DFT results

the PbF2(111)–Pb(111) interface was studied in r²SCAN+rVV10 with HSE06 band edges, where its E_c − E_F at the interface equals 1.90 eV.